formula; space group; theory; remark; result
BaAg2GeSeS3; Cm; r²SCAN with spin–orbit coupling; The undoped crystal's own electrons and holes change the coefficient by 10 μV/K or more up to 10¹⁸ per cm³ at 900 K, and the second set's often at heavier doping and lower temperature too. Those values hang on the gap, and on giving electrons and holes the same relaxation time. r2SCAN usually makes a gap too narrow. HSE06 gives these bands a gap of 1.44 eV; "Seebeck coefficient S of the undoped material at 600 K -320 μV K⁻¹; Seebeck coefficient S of the undoped material at 900 K -228 μV K⁻¹"
Ba2Si; Pnma; r²SCAN with spin–orbit coupling; The undoped crystal's own electrons and holes change the coefficient by 10 μV/K or more up to 10¹⁸ per cm³ at 300 K, up to 10¹⁹ at 600 K and up to 10²⁰ at 900 K, and the second set's often at heavier doping and lower temperature too. Those values, of which some even have their sign reversed, hang on the gap, and on giving electrons and holes the same relaxation time. r2SCAN usually makes a gap too narrow. HSE06 gives these bands a gap of 0.32 eV; "intrinsic Seebeck coefficient along the c axis at 300 K -80 μV K⁻¹; intrinsic Seebeck coefficient along the c axis at 600 K -59 μV K⁻¹"
Ca5Al2Sb6; Pbam; r²SCAN with spin–orbit coupling; The undoped crystal's own electrons and holes change the coefficient by 10 μV/K or more up to 10¹⁹ per cm³ at 600 K and up to 10²⁰ at 900 K, and the second set's often at heavier doping and lower temperature too. Those values hang on the gap, and on giving electrons and holes the same relaxation time. r2SCAN usually makes a gap too narrow. HSE06 gives these bands a gap of 0.55 eV; "intrinsic a-axis thermopower at 300 K 313 μV K⁻¹; intrinsic a-axis thermopower at 600 K 159 μV K⁻¹; intrinsic a-axis thermopower at 900 K 87 μV K⁻¹; intrinsic Seebeck coefficient along the b axis at 300 K -504 μV K⁻¹; intrinsic Seebeck coefficient along the b axis at 600 K -303 μV K⁻¹; intrinsic Seebeck coefficient along the b axis at 900 K -225 μV K⁻¹"
BaAuSe3; P2_1/m; HSE06 with spin–orbit coupling; -; "intrinsic Seebeck coefficient along the least conductive principal axis at 300 K 10 μV K⁻¹; intrinsic Seebeck coefficient along the least conductive principal axis at 600 K 16 μV K⁻¹; intrinsic Seebeck coefficient along the least conductive principal axis at 900 K 3 μV K⁻¹"
La2AuP2O; C2/m; HSE06 with spin–orbit coupling; -; "Seebeck coefficient S of the undoped material at 300 K -99 μV K⁻¹; Seebeck coefficient S of the undoped material at 600 K -46 μV K⁻¹; Seebeck coefficient S of the undoped material at 900 K -25 μV K⁻¹"
NbSe2Br2; C2/m; r²SCAN with spin–orbit coupling; The undoped crystal's own electrons and holes change the coefficient by 10 μV/K or more up to 10¹⁹ per cm³ at 900 K, and the second set's often at heavier doping and lower temperature too. Those values, of which some even have their sign reversed, hang on the gap, and on giving electrons and holes the same relaxation time. r2SCAN usually makes a gap too narrow. HSE06 gives these bands a gap of 1.73 eV; "Seebeck coefficient S of the undoped material at 600 K -478 μV K⁻¹; Seebeck coefficient S of the undoped material at 900 K -376 μV K⁻¹"
ZnAl2B28; P1; r²SCAN with spin–orbit coupling; The undoped crystal's own electrons and holes change the coefficient by 10 μV/K or more up to 10¹⁹ per cm³ at 900 K, and the second set's often at heavier doping and lower temperature too. Those values hang on the gap, and on giving electrons and holes the same relaxation time. r2SCAN usually makes a gap too narrow. HSE06 gives these bands a gap of 1.27 eV; "thermoelectric power of the undoped crystal along its lowest-resistivity direction at 600 K 8 μV K⁻¹; thermoelectric power of the undoped crystal along its lowest-resistivity direction at 900 K -8 μV K⁻¹; Seebeck coefficient S of the undoped material at 600 K along the axis of second-highest conductivity -168 μV K⁻¹; Seebeck coefficient S of the undoped material at 900 K along the axis of second-highest conductivity -143 μV K⁻¹; intrinsic Seebeck coefficient along the least conductive principal axis at 600 K 93 μV K⁻¹; intrinsic Seebeck coefficient along the least conductive principal axis at 900 K 92 μV K⁻¹"
Al2GeTe4; I-4; HSE06 with spin–orbit coupling; -; "Seebeck coefficient S of the undoped material at 600 K 118 μV K⁻¹; Seebeck coefficient S of the undoped material at 900 K 76 μV K⁻¹"
anti-K2NiF4-type Ca4Bi2O; -; r²SCAN with spin–orbit coupling; The undoped crystal's own electrons and holes change the coefficient by 10 μV/K or more up to 10¹⁸ per cm³ at 900 K, and the second set's often at heavier doping and lower temperature too. Those values hang on the gap, and on giving electrons and holes the same relaxation time. r2SCAN usually makes a gap too narrow. HSE06 gives these bands a gap of 0.87 eV; "intrinsic a-axis thermopower at 300 K -169 μV K⁻¹; intrinsic a-axis thermopower at 600 K -71 μV K⁻¹; intrinsic a-axis thermopower at 900 K -42 μV K⁻¹; intrinsic Seebeck coefficient along the c axis at 300 K 584 μV K⁻¹; intrinsic Seebeck coefficient along the c axis at 600 K 358 μV K⁻¹; intrinsic Seebeck coefficient along the c axis at 900 K 268 μV K⁻¹"
MgHg2Te3; Cmc2_1; HSE06 with spin–orbit coupling; -; "intrinsic a-axis thermopower at 600 K -511 μV K⁻¹; intrinsic a-axis thermopower at 900 K -340 μV K⁻¹; intrinsic Seebeck coefficient along the b axis at 600 K -507 μV K⁻¹; intrinsic Seebeck coefficient along the b axis at 900 K -338 μV K⁻¹; intrinsic Seebeck coefficient along the c axis at 600 K -580 μV K⁻¹; intrinsic Seebeck coefficient along the c axis at 900 K -377 μV K⁻¹"
kesterite Ag2ZnSnTe4; -; HSE06 with spin–orbit coupling; -; "Seebeck coefficient S of the undoped material at 600 K -296 μV K⁻¹; Seebeck coefficient S of the undoped material at 900 K -133 μV K⁻¹"
TlScS2; P6_3/mmc; HSE06 with spin–orbit coupling; -; "intrinsic a-axis thermopower at 900 K 32 μV K⁻¹; intrinsic Seebeck coefficient along the c axis at 900 K 684 μV K⁻¹"
PbPdF4; I4/mcm; r²SCAN with spin–orbit coupling; "The undoped crystal's own electrons and holes change the coefficient by 10 μV/K or more up to 10¹⁹ per cm³ at 900 K, and the second set's often at heavier doping and lower temperature too. Those values, of which some even have their sign reversed, hang on the gap, and on giving electrons and holes the same relaxation time. r2SCAN usually makes a gap too narrow. HSE06 gives these bands a gap of 2.87 eV; The holes are so heavy that they may hop rather than move in bands, which the calculation assumes"; Seebeck coefficient S of the undoped material at 900 K -703 μV K⁻¹
Bi4SiSe7; P-3m1; r²SCAN with spin–orbit coupling; The undoped crystal's own electrons and holes change the coefficient by 10 μV/K or more up to 10¹⁹ per cm³ at 300 K, up to 10²⁰ at 600 K and up to 10²¹ at 900 K, and the second set's often at heavier doping and lower temperature too. Those values, of which some even have their sign reversed, hang on the gap, and on giving electrons and holes the same relaxation time. r2SCAN usually makes a gap too narrow. HSE06 gives these bands a gap of 0.22 eV; "Seebeck coefficient S of the undoped material at 300 K -112 μV K⁻¹; Seebeck coefficient S of the undoped material at 600 K -85 μV K⁻¹; Seebeck coefficient S of the undoped material at 900 K -88 μV K⁻¹"
Sr2ZnZrS5; Cmc2_1; r²SCAN with spin–orbit coupling; The undoped crystal's own electrons and holes change the coefficient by 10 μV/K or more up to 10¹⁸ per cm³ at 900 K, and the second set's often at heavier doping and lower temperature too. Those values hang on the gap, and on giving electrons and holes the same relaxation time. r2SCAN usually makes a gap too narrow. HSE06 gives these bands a gap of 1.73 eV; "intrinsic a-axis thermopower at 600 K -703 μV K⁻¹; intrinsic a-axis thermopower at 900 K -500 μV K⁻¹; intrinsic Seebeck coefficient along the b axis at 600 K 995 μV K⁻¹; intrinsic Seebeck coefficient along the b axis at 900 K 740 μV K⁻¹"
K3AuGe4; Pmmn; HSE06 with spin–orbit coupling; -; "intrinsic a-axis thermopower at 600 K -613 μV K⁻¹; intrinsic a-axis thermopower at 900 K -421 μV K⁻¹; intrinsic Seebeck coefficient along the b axis at 600 K -1063 μV K⁻¹; intrinsic Seebeck coefficient along the b axis at 900 K -750 μV K⁻¹; intrinsic Seebeck coefficient along the c axis at 600 K 401 μV K⁻¹; intrinsic Seebeck coefficient along the c axis at 900 K 303 μV K⁻¹"
Li4SrP2; R-3m; r²SCAN with spin–orbit coupling; -; "intrinsic a-axis thermopower at 900 K 23 μV K⁻¹; intrinsic Seebeck coefficient along the c axis at 900 K -652 μV K⁻¹"
GeTeSe; Immm; r²SCAN with spin–orbit coupling; The undoped crystal's own electrons and holes change the coefficient by 10 μV/K or more up to 10²¹ per cm³ at 300 K, up to 10²¹ at 600 K and up to 10²¹ at 900 K, and the second set's often at heavier doping and lower temperature too. Those values hang on the overlap, and on giving electrons and holes the same relaxation time. r2SCAN can close a real gap; "Seebeck coefficient S of the undoped material at 300 K 6 μV K⁻¹; Seebeck coefficient S of the undoped material at 600 K 6 μV K⁻¹; Seebeck coefficient S of the undoped material at 900 K 4 μV K⁻¹"
HfPdSi; Pnma; HSE06 with spin–orbit coupling; -; "Seebeck coefficient S of the undoped material at 300 K 2 μV K⁻¹; Seebeck coefficient S of the undoped material at 600 K -1 μV K⁻¹; Seebeck coefficient S of the undoped material at 900 K -7 μV K⁻¹"
La3SbO3; C2/m; r²SCAN with spin–orbit coupling; The undoped crystal's own electrons and holes change the coefficient by 10 μV/K or more up to 10¹⁸ per cm³ at 900 K, and the second set's often at heavier doping and lower temperature too. Those values hang on the gap, and on giving electrons and holes the same relaxation time. r2SCAN usually makes a gap too narrow. HSE06 gives these bands a gap of 1.26 eV; "Seebeck coefficient S of the undoped material at 600 K 559 μV K⁻¹; Seebeck coefficient S of the undoped material at 900 K 452 μV K⁻¹"
CaPtSi; P2_13; r²SCAN with spin–orbit coupling; The undoped crystal's own electrons and holes change the coefficient by 10 μV/K or more up to 10²¹ per cm³ at 300 K, up to 10²¹ at 600 K and up to 10²¹ at 900 K, and the second set's often at heavier doping and lower temperature too. Those values hang on the overlap, and on giving electrons and holes the same relaxation time. HSE06 gives these bands no gap; "Seebeck coefficient S of the undoped material at 300 K 8 μV K⁻¹; Seebeck coefficient S of the undoped material at 600 K 16 μV K⁻¹; Seebeck coefficient S of the undoped material at 900 K 23 μV K⁻¹"
silicon monoselenide; Cmc2_1; r²SCAN with spin–orbit coupling; The undoped crystal's own electrons and holes change the coefficient by 10 μV/K or more up to 10¹⁸ per cm³ at 600 K and up to 10¹⁹ at 900 K, and the second set's often at heavier doping and lower temperature too. Those values, of which some even have their sign reversed, hang on the gap, and on giving electrons and holes the same relaxation time. r2SCAN usually makes a gap too narrow. HSE06 gives these bands a gap of 1.01 eV; "intrinsic Seebeck coefficient along the c axis at 300 K -494 μV K⁻¹; intrinsic Seebeck coefficient along the c axis at 600 K -231 μV K⁻¹; intrinsic Seebeck coefficient along the c axis at 900 K -159 μV K⁻¹"
Cu2HgSnTe3S; Cm; r²SCAN with spin–orbit coupling; The undoped crystal's own electrons and holes change the coefficient by 10 μV/K or more up to 10²⁰ per cm³ at 300 K, up to 10²⁰ at 600 K and up to 10²⁰ at 900 K, and the second set's often at heavier doping and lower temperature too. Those values, of which some even have their sign reversed, hang on the overlap, and on giving electrons and holes the same relaxation time. r2SCAN can close a real gap. HSE06 gives these bands a gap of 0.25 eV; "thermoelectric power of the undoped crystal along its lowest-resistivity direction at 300 K 24 μV K⁻¹; thermoelectric power of the undoped crystal along its lowest-resistivity direction at 600 K 9 μV K⁻¹; thermoelectric power of the undoped crystal along its lowest-resistivity direction at 900 K -7 μV K⁻¹; Seebeck coefficient S of the undoped material at 300 K along the axis of second-highest conductivity -15 μV K⁻¹; Seebeck coefficient S of the undoped material at 600 K along the axis of second-highest conductivity -30 μV K⁻¹; Seebeck coefficient S of the undoped material at 900 K along the axis of second-highest conductivity -38 μV K⁻¹"
TeSe2; P21; HSE06 with spin–orbit coupling; -; "Seebeck coefficient S of the undoped material at 600 K 255 μV K⁻¹; Seebeck coefficient S of the undoped material at 900 K 194 μV K⁻¹"
AuGe2S2; C2/m; r²SCAN with spin–orbit coupling; The undoped crystal's own electrons and holes change the coefficient by 10 μV/K or more up to 10²¹ per cm³ at 300 K, up to 10²¹ at 600 K and up to 10²¹ at 900 K, and the second set's often at heavier doping and lower temperature too. Those values hang on the overlap, and on giving electrons and holes the same relaxation time. r2SCAN can close a real gap. HSE06 gives these bands no gap; "Seebeck coefficient S of the undoped material at 300 K 20 μV K⁻¹; Seebeck coefficient S of the undoped material at 600 K 26 μV K⁻¹; Seebeck coefficient S of the undoped material at 900 K 26 μV K⁻¹"
SrIr2B2; Fddd; r²SCAN with spin–orbit coupling; The undoped crystal's own electrons and holes change the coefficient by 10 μV/K or more up to 10²¹ per cm³ at 300 K, up to 10²¹ at 600 K and up to 10²¹ at 900 K, and the second set's often at heavier doping and lower temperature too. Those values hang on the overlap, and on giving electrons and holes the same relaxation time. r2SCAN can close a real gap. HSE06 gives these bands no gap; "intrinsic Seebeck coefficient along the c axis at 300 K 53 μV K⁻¹; intrinsic Seebeck coefficient along the c axis at 600 K 89 μV K⁻¹; intrinsic Seebeck coefficient along the c axis at 900 K 102 μV K⁻¹"
Bi2PdO4; P4/ncc; r²SCAN with spin–orbit coupling; The undoped crystal's own electrons and holes change the coefficient by 10 μV/K or more up to 10¹⁹ per cm³ at 300 K, up to 10²⁰ at 600 K and up to 10²⁰ at 900 K, and the second set's often at heavier doping and lower temperature too. Those values hang on the gap, and on giving electrons and holes the same relaxation time. r2SCAN usually makes a gap too narrow. HSE06 gives these bands a gap of 1.43 eV; "intrinsic a-axis thermopower at 300 K -462 μV K⁻¹; intrinsic a-axis thermopower at 600 K -305 μV K⁻¹; intrinsic a-axis thermopower at 900 K -263 μV K⁻¹; intrinsic Seebeck coefficient along the c axis at 300 K 359 μV K⁻¹; intrinsic Seebeck coefficient along the c axis at 600 K 244 μV K⁻¹; intrinsic Seebeck coefficient along the c axis at 900 K 196 μV K⁻¹"
La2AgGaS5; Cmc21; r²SCAN with spin–orbit coupling; The undoped crystal's own electrons and holes change the coefficient by 10 μV/K or more up to 10¹⁸ per cm³ at 900 K, and the second set's often at heavier doping and lower temperature too. Those values hang on the gap, and on giving electrons and holes the same relaxation time. r2SCAN usually makes a gap too narrow. HSE06 gives these bands a gap of 2.11 eV; Seebeck coefficient S of the undoped material at 900 K -688 μV K⁻¹
AgAsSe2; R-3m; HSE06 with spin–orbit coupling; -; "Seebeck coefficient S of the undoped material at 300 K -97 μV K⁻¹; Seebeck coefficient S of the undoped material at 600 K -56 μV K⁻¹; Seebeck coefficient S of the undoped material at 900 K -44 μV K⁻¹"
FePS; P2_1/c; r²SCAN with spin–orbit coupling; The undoped crystal's own electrons and holes change the coefficient by 10 μV/K or more up to 10¹⁹ per cm³ at 600 K and up to 10²⁰ at 900 K, and the second set's often at heavier doping and lower temperature too. Those values, of which some even have their sign reversed, hang on the gap, and on giving electrons and holes the same relaxation time. r2SCAN usually makes a gap too narrow; "thermoelectric power of the undoped crystal along its lowest-resistivity direction at 600 K -258 μV K⁻¹; thermoelectric power of the undoped crystal along its lowest-resistivity direction at 900 K -203 μV K⁻¹; Seebeck coefficient S of the undoped material at 600 K along the axis of second-highest conductivity 318 μV K⁻¹; Seebeck coefficient S of the undoped material at 900 K along the axis of second-highest conductivity 193 μV K⁻¹; intrinsic Seebeck coefficient along the least conductive principal axis at 600 K -177 μV K⁻¹; intrinsic Seebeck coefficient along the least conductive principal axis at 900 K -197 μV K⁻¹"
AgInP2Se6; P-31c; r²SCAN with spin–orbit coupling; The undoped crystal's own electrons and holes change the coefficient by 10 μV/K or more up to 10¹⁹ per cm³ at 900 K, and the second set's often at heavier doping and lower temperature too. Those values hang on the gap, and on giving electrons and holes the same relaxation time. r2SCAN usually makes a gap too narrow. HSE06 gives these bands a gap of 1.42 eV; "Seebeck coefficient S of the undoped material at 600 K -612 μV K⁻¹; Seebeck coefficient S of the undoped material at 900 K -428 μV K⁻¹"
cubic Laves phase CuBe2; -; r²SCAN with spin–orbit coupling; The undoped crystal's own electrons and holes change the coefficient by 10 μV/K or more up to 10²¹ per cm³ at 300 K, up to 10²¹ at 600 K and up to 10²¹ at 900 K, and the second set's often at heavier doping and lower temperature too. Those values, of which some even have their sign reversed, hang on the overlap, and on giving electrons and holes the same relaxation time. r2SCAN can close a real gap; "Seebeck coefficient S of the undoped material at 300 K 0 μV K⁻¹; Seebeck coefficient S of the undoped material at 600 K -1 μV K⁻¹; Seebeck coefficient S of the undoped material at 900 K -1 μV K⁻¹"